First-principles data

| Crystal | Symmetry | Functional | Result |
|---|---|---|---|
| orthorhombic MnV2SbO8 | Cmmm | r2SCAN + spin-orbit coupling | magnetocrystalline anisotropy K 0.11 MJ/m³; MAE 0.027 meV per magnetic atom; spin magnetisation 0.56 T |
| Ta2MnNi9 | P4/mmm | r2SCAN + spin-orbit coupling | magnetocrystalline anisotropy K -0.35 MJ/m³ |